Calculated properties

Calculations on Ga$_{2}$In$_{2}$As$_{3}$N (Pm, #6) with PBEsol yield a unit-cell volume (Z = 1) of 174.4 Å³.
Calculations on In$_{4}$Ni (I4/mmm, #139) with SevenNet-l3i5 (machine-learned potential) yield a unit-cell volume (Z = 2) of 226.1 Å³.
Calculations on lanthanum copper oxytelluride (P4/nmm, #129) with LDA yield a unit-cell volume (Z = 2) of 152.2 Å³ and a volume per atom of 19.02 Å³.
With MS0, we obtain for TlAuTi (F$\bar{4}$3m, #216) a unit-cell volume (Z = 4) of 251.4 Å³.